Simulation summary

Task: estimate the r2SCAN meta-GGA result for the ScCu3Ga2(10-13) surface (P63/mmc).
Answer: surface energy per unit area 1.44 J/m2

Q: What does r2SCAN meta-GGA give for the Na2Pt3Al9(001) surface (Cmcm)?
A: The surface energy per unit area is 1.12 J/m2.

Q: What does r2SCAN meta-GGA give for the Si5C2N4(021) surface (Cmc21) (remark: may be polar)?
A: The surface energy per unit area is 3.27 J/m2.

Q: What does r2SCAN meta-GGA give for the (10-14) surface of CaNbN2 (R-3m)?
A: The surface energy per unit area is 0.88 J/m2.

Task: estimate the r2SCAN meta-GGA result for the Ca3Sn2O7(010) surface (Pnma).
Answer: surface energy per unit area 0.94 J/m2

Task: estimate the r2SCAN meta-GGA result for the (001) surface of Sr2ZnTeO6 (C2/m).
Answer: surface energy per unit area 1.12 J/m2

Task: estimate the r2SCAN+rVV10 result for the (112) surface of BaCaSn (Pnma).
Answer: surface energy per unit area 0.75 J/m2

Task: estimate the r2SCAN+rVV10 result for the (101) surface of Nb4CoAs (P4/mcc) (7.8 Å film).
Answer: surface energy per unit area 2.48 J/m2

Q: What does r2SCAN meta-GGA give for the Ti2Mn3Al(10-11) surface (P63/mmc)?
A: The surface energy per unit area is 2.12 J/m2.

Q: What does r2SCAN+rVV10 give for the (01-15) surface of ZnMnTe2 (R3m) (remark: may be polar)?
A: The surface energy per unit area is 0.56 J/m2.

Q: What does HISS give for the Co2Zn2Ga(100) surface (P4/mbm) (5.9 Å film) (remark: doubtful: it includes the strain energy of another functional's geometry)?
A: The surface energy per unit area is 0.21 J/m2.

Q: What does r2SCAN+rVV10 give for the (100) surface of NaH3Se2O6 (P21/c)?
A: The surface energy per unit area is 0.23 J/m2.